r2SCAN+rVV10 gives Cs2Hg2GeI4 (space group I4/mmm, #139) a volume of the conventional unit cell of 692.6 Å³ and a number of atoms in the cell of 18. PBEsol gives MgIrSn2 (space group Cmcm, #63) a volume of the conventional unit cell (Z = 4) of 322.6 Å³. r2SCAN predicts that Zr3Ti3MoSb2 (space group P-62m) has a volume of the conventional unit cell (9 atoms) of 181.3 Å³. vdW-DF2 predicts that RbKPdBr2Cl2 (space group P2/m, #10) has a volume of the conventional unit cell of 237.5 Å³ and a number of atoms in the cell of 7. PBE+U predicts that K4SbNiO5 (space group Cm, #8) has a volume of the conventional unit cell (Z = 2) of 508.0 Å³. rev-vdW-DF2 gives Sc2H2FBr3 (space group P3m1, #156) a volume of the conventional unit cell (8 atoms) of 134.9 Å³ and a volume per atom of 16.86 Å³. r2SCAN+rVV10 predicts that AgCdSbSe4 (space group I-4, #82) has a volume of the conventional unit cell of 381.2 Å³, a number of formula units Z of 2 and a volume per atom of 27.23 Å³. LDA gives ZrTaSi2 (space group Pmc21, #26) a volume of the conventional unit cell of 126.5 Å³ and a number of atoms in the cell of 8. r2SCAN gives ScAlGeSe (space group I-4m2) a volume of the conventional unit cell (Z = 4) of 323.9 Å³ and a volume per atom of 20.24 Å³. r2SCAN gives Mn3H2 (space group Cmcm, #63) a volume of the conventional unit cell (Z = 4) of 188.6 Å³. PBEsol gives Ti3ZrO (space group Pm-3m, #221) a volume of the conventional unit cell (5 atoms) of 73.78 Å³. r2SCAN+rVV10 gives InOH (space group Fddd, #70) a volume of the conventional unit cell of 566.1 Å³ and a number of atoms in the cell of 48. PBE gives ordered Ge0.5Si0.5O2 (space group F-43m, #216) a volume of the conventional unit cell of 457.9 Å³, a number of atoms in the cell of 24 and a volume per atom of 19.08 Å³. r2SCAN predicts that Ba6Gd2Os3O18 (space group C2/m) has a volume of the conventional unit cell of 858.4 Å³ and a number of atoms in the cell of 58. optB88-vdW gives half-Heusler TiCoAs a volume of the conventional unit cell (Z = 4) of 177.6 Å³ and a volume per atom of 14.80 Å³. PET-OMat-S (machine-learned potential) predicts that Ti4Rh8NiPd3 (space group I4/mmm, #139) has a volume of the conventional unit cell of 455.6 Å³ and a number of formula units Z of 2. r2SCAN predicts that NbO2 (space group P-1, #2) has a volume of the conventional unit cell (Z = 3) of 114.7 Å³. r2SCAN+U predicts that CoCO3 (space group Cmcm, #63) has a volume of the conventional unit cell (Z = 4) of 195.6 Å³ and a volume per atom of 9.780 Å³. SevenNet-0 (machine-learned potential) gives NbMoNi6 (space group P-6m2, #187) a volume of the conventional unit cell (Z = 1) of 96.71 Å³. HSE06 predicts that PtGaIrSiS2 (space group P21, #4) has a volume of the conventional unit cell (Z = 2) of 197.8 Å³. PBE predicts that SrNi2P3 (space group P21/c, #14) has a volume of the conventional unit cell (24 atoms) of 457.0 Å³. r2SCAN+rVV10 predicts that La4NiBi3S (space group R3m, #160) has a volume of the conventional unit cell (hexagonal axes, 27 atoms) of 810.5 Å³. PBE predicts that cubic perovskite CaSnO3 has a volume of the conventional unit cell of 67.04 Å³, a number of formula units Z of 1 and a volume per atom of 13.41 Å³. vdW-DF-cx gives NaLiTaNbO6 (space group R3, #146) a volume of the conventional unit cell (hexagonal axes) of 343.5 Å³, a number of formula units Z of 3 and a volume per atom of 11.45 Å³.